Task: estimate the PBEsol+DMFT result for RhAl5 (P-62m).
Answer: largest lasting moment of a d shell in the paramagnet 0.049 μB, largest instantaneous moment of a d shell 1.156 μB and mass enhancement of the quasiparticles 1.024

Q: What does AM05 give for Ba5O4 (I4/m)?
A: The volume is 23.8 Å³/atom.

Q: What does HSE06 give for Mg4IrNiIn2 (P-6m2, #187) (at the lattice parameters of Mg4IrPtIn2)?
A: The calculated band gap is 0.00 eV.

Q: What does r²SCAN give for TiNbMoAl (P4mm, #99)?
A: The volume is 16.4 Å³/atom.